Computed values

Task: estimate the DFT-r2SCAN result for Co6Al5Si (space group Cmmm).
Answer: phonon cutoff frequency 437 1/cm, mean vibrational frequency 280 1/cm, Debye temp. (from avg. phonon frequency) 537 K, largest phonon band gap 0 1/cm, ZPE 52.0 meV atom⁻¹ and constant-volume specific heat capacity at 298 K 0.494 J/g·K

Task: estimate the DFT-r2SCAN result for SrAlON (space group Pca21).
Answer: phonon cutoff frequency 853 1/cm, highest long-wavelength LO phonon frequency ω_LO 851 1/cm, mean vibrational frequency 376 1/cm, Debye temp. (from avg. phonon frequency) 721 K, largest phonon band gap 52 1/cm and ZPE 69.9 meV atom⁻¹

Q: What does DFT-r2SCAN give for Sr2MgIrO6 (space group I4/m)?
A: The phonon cutoff frequency is 791 1/cm, the mean vibrational frequency is 329 1/cm, the Debye temp. (from avg. phonon frequency) is 631 K, the largest phonon band gap is 146 1/cm, the ZPE is 61.1 meV atom⁻¹ and the constant-volume specific heat capacity at 298 K is 0.404 J/g·K.

Task: estimate the r2SCAN+rVV10 result for RaPH (space group R3m).
Answer: phonon cutoff frequency 2210 1/cm, highest long-wavelength LO phonon frequency ω_LO 2209 1/cm, mean vibrational frequency 426 1/cm, Debye temp. (from avg. phonon frequency) 818 K, largest phonon band gap 1678 1/cm and ZPE 79.3 meV atom⁻¹

Task: estimate the r2SCAN+rVV10 result for bismuth telluroiodide (BiTeI) (space group P3m1).
Answer: phonon cutoff frequency 157 1/cm, highest long-wavelength LO phonon frequency ω_LO 156 1/cm, mean vibrational frequency 80 1/cm, Debye temp. (from avg. phonon frequency) 154 K, largest phonon band gap 0 1/cm and ZPE 14.9 meV atom⁻¹

Q: What does DFT-r2SCAN give for Zn2SiF8 (space group C2/m)?
A: The phonon cutoff frequency is 834 1/cm, the highest long-wavelength LO phonon frequency ω_LO is 834 1/cm, the mean vibrational frequency is 337 1/cm, the Debye temp. (from avg. phonon frequency) is 647 K, the largest phonon band gap is 107 1/cm and the ZPE is 62.7 meV atom⁻¹.

Task: estimate the DFT-r2SCAN result for double perovskite Eu2HoTaO6.
Answer: phonon cutoff frequency 761 1/cm, mean vibrational frequency 286 1/cm, Debye temp. (from avg. phonon frequency) 549 K, largest phonon band gap 57 1/cm, ZPE 53.3 meV atom⁻¹ and constant-volume specific heat capacity at 298 K 0.277 J/g·K

Task: estimate the r2SCAN+rVV10 result for manganese bismuth selenide (Bi2MnSe4) (space group C2/m).
Answer: phonon cutoff frequency 225 1/cm, highest long-wavelength LO phonon frequency ω_LO 225 1/cm, mean vibrational frequency 112 1/cm, Debye temp. (from avg. phonon frequency) 215 K, largest phonon band gap 18 1/cm and ZPE 20.8 meV atom⁻¹

Q: What does r2SCAN+rVV10 give for KGdS2 (space group R-3m)?
A: The phonon cutoff frequency is 290 1/cm, the highest long-wavelength LO phonon frequency ω_LO is 290 1/cm, the mean vibrational frequency is 169 1/cm, the Debye temp. (from avg. phonon frequency) is 323 K, the largest phonon band gap is 0 1/cm and the ZPE is 31.3 meV atom⁻¹.

Task: estimate the DFT-r2SCAN result for Bi3Ga5O12 (space group Ia-3d).
Answer: phonon cutoff frequency 718 1/cm, mean vibrational frequency 324 1/cm, Debye temp. (from avg. phonon frequency) 622 K, largest phonon band gap 39 1/cm, ZPE 60.3 meV atom⁻¹ and constant-volume specific heat capacity at 298 K 0.339 J/g·K

Q: What does r2SCAN+rVV10 give for YAgTe2 (space group P-421m)?
A: The phonon cutoff frequency is 197 1/cm, the highest long-wavelength LO phonon frequency ω_LO is 197 1/cm, the mean vibrational frequency is 100 1/cm, the Debye temp. (from avg. phonon frequency) is 192 K, the largest phonon band gap is 0 1/cm and the ZPE is 18.6 meV atom⁻¹.

Q: What does DFT-r2SCAN give for Ba2Gd(BO3)2Cl (space group P21/m)?
A: The phonon cutoff frequency is 1420 1/cm, the highest long-wavelength LO phonon frequency ω_LO is 1394 1/cm, the mean vibrational frequency is 414 1/cm, the Debye temp. (from avg. phonon frequency) is 794 K, the largest phonon band gap is 215 1/cm and the ZPE is 77.0 meV atom⁻¹.

Q: What does r2SCAN+rVV10 give for Cs4Au6S5 (space group P31m)?
A: The phonon cutoff frequency is 357 1/cm, the highest long-wavelength LO phonon frequency ω_LO is 357 1/cm, the mean vibrational frequency is 133 1/cm, the Debye temp. (from avg. phonon frequency) is 255 K, the largest phonon band gap is 166 1/cm and the ZPE is 24.7 meV atom⁻¹.

Task: estimate the DFT-r2SCAN result for Lu3Au3Sb4 (space group I-43d).
Answer: phonon cutoff frequency 181 1/cm, mean vibrational frequency 101 1/cm, Debye temp. (from avg. phonon frequency) 193 K, largest phonon band gap 0 1/cm, ZPE 18.7 meV atom⁻¹ and constant-volume specific heat capacity at 298 K 0.152 J/g·K

Q: What does DFT-r2SCAN give for Mg2RhIrO8 (space group Cmmm) (remark: may be too low, without LO-TO splitting)?
A: The phonon cutoff frequency is 816 1/cm.

Task: estimate the DFT-r2SCAN result for YZnAsO (space group R-3m).
Answer: phonon cutoff frequency 586 1/cm, highest long-wavelength LO phonon frequency ω_LO 585 1/cm, mean vibrational frequency 214 1/cm, Debye temp. (from avg. phonon frequency) 410 K, largest phonon band gap 49 1/cm and ZPE 39.7 meV atom⁻¹